Calculated properties

Ga4In2N2SbAs3 in P1 by HSE06 hybrid DFT => energy of mixing ΔE_mix (reference states: Ga2InNSb2 and Ga2InNAs2, both in space group Imm2) 14.33 meV atom⁻¹